Computed values

Task: estimate the r2SCAN meta-GGA result for YIr2P (space group I41/amd).
Answer: CIELAB lightness L* 77, color coordinate a* -3, CIELAB b* 2 and CIELAB chroma 4

Task: estimate the r2SCAN meta-GGA result for double perovskite NaLa2IrO6 (remark: the magnetic order is undecided).
Answer: net magnetization 0.20 Bohr magnetons per atom

Q: What does r²SCAN+rVV10 give for cesium iron chromium sulfide (Cs2FeCrS4) (space group Fddd, No. 70)?
A: The band-gap shift per unit pressure is -24.5 meV/GPa, the computed change in band gap per unit volumetric strain is 0.48 eV, the computed change in the smallest direct energy gap per unit volumetric strain is 0.94 eV, the logarithmic derivative of the magnetic moment with respect to volume is 0.32 and the B is 19.7 GPa.

Q: What does r²SCAN+rVV10 give for LiZnBr3 (space group P21/m)?
A: The V/N is 26.7 Å^3/atom.

Q: What does PET-OMat-S (machine-learned potential) give for the Y-Ru-Cu compound YRuCu (space group Imma, No. 74) (-2% biaxial strain in the (001) plane)?
A: The lowest optical-branch frequency at the BZ center (negative for an imaginary mode) is 107.7 1/cm.

Q: What does r2SCAN meta-GGA give for the Nb-V-Mo compound NbVMo3 (space group Cmcm, No. 63)?
A: The G is 88.4 GPa, the Young's modulus is 236 GPa, the Poisson's ratio σ is 0.33, the mass density is 9.24 g/cm^3, the B is 238 GPa and the universal anisotropy is 0.71.

Q: What does r²SCAN+rVV10 give for thallium indium plutonium iodide (TlIn2PuI6) (space group R3, No. 146)?
A: The magnetic moment on the plutonium atom is 4.94 μ_B.

Task: estimate the r²SCAN+U+rVV10 result for cobalt hafnium tin oxide (Co2HfSnO6) (space group P3, No. 143).
Answer: net magnetization 0.00 Bohr magnetons per atom